DFT results

Formula & Symmetry & Case & Method & Remark & Largest atomic spin magnetic moment [μ_B] \\
\hline
RuTlF6 & R-3 & - & r2SCAN+rVV10 & - & 1.817 \\
RuCuBi2O6 & #146 & at 4 GPa & DFT (r2SCAN) & not the ground state & 1.375 \\